DFT results

| formula | symmetry | theory | remark | result |
|---|---|---|---|---|
| Sr2NiB2O6 | C2/m, monoclinic | r2SCAN+U | - | stiffness coefficient c11 242 GPa; stiffness coefficient c12 83.8 GPa; stiffness coefficient c13 54.3 GPa; stiffness coefficient c22 297 GPa; stiffness coefficient c23 59.1 GPa; stiffness coefficient c33 148 GPa |
| AuRh3Zr4 | Imm2, orthorhombic | DFT-r2SCAN | - | stiffness coefficient c44 51.7 GPa; stiffness coefficient c55 18.0 GPa; stiffness coefficient c66 71.4 GPa |
| RuOF2 | Pca21 | r2SCAN+rVV10 | elastically unstable | stiffness coefficient c44 -5.2 GPa; stiffness coefficient c55 107 GPa; stiffness coefficient c66 7.4 GPa |
| NiSr7 | C2/c, monoclinic | DFT-r2SCAN | - | stiffness coefficient c44 8.3 GPa; stiffness coefficient c55 7.6 GPa; stiffness coefficient c66 6.0 GPa; stiffness coefficient c15 -3.4 GPa; stiffness coefficient c25 1.2 GPa; stiffness coefficient c35 2.1 GPa |
| In2Sc2La | P4/mbm, tetragonal | DFT-r2SCAN | - | stiffness coefficient c11 104 GPa; stiffness coefficient c12 49.7 GPa; stiffness coefficient c13 32.5 GPa; stiffness coefficient c33 120 GPa; stiffness coefficient c44 40.1 GPa; stiffness coefficient c66 43.7 GPa |
| C4H7Al3FN2O12P3 | P-1, triclinic | r2SCAN+rVV10 | - | stiffness coefficient c11 77.4 GPa; stiffness coefficient c12 33.2 GPa; stiffness coefficient c13 14.4 GPa; stiffness coefficient c22 76.2 GPa; stiffness coefficient c23 20.2 GPa; stiffness coefficient c33 58.8 GPa |
| Ga4AgPd | Fddd, orthorhombic | DFT-r2SCAN | - | stiffness coefficient c11 59.8 GPa; stiffness coefficient c12 65.6 GPa; stiffness coefficient c13 70.2 GPa; stiffness coefficient c22 123 GPa; stiffness coefficient c23 79.7 GPa; stiffness coefficient c33 130 GPa |
| Al7Zr6 | R-3m, rhombohedral | DFT-r2SCAN | - | stiffness coefficient c11 240 GPa; stiffness coefficient c12 44.4 GPa; stiffness coefficient c13 63.3 GPa; stiffness coefficient c33 218 GPa; stiffness coefficient c44 89.1 GPa; stiffness coefficient c14 -3.2 GPa |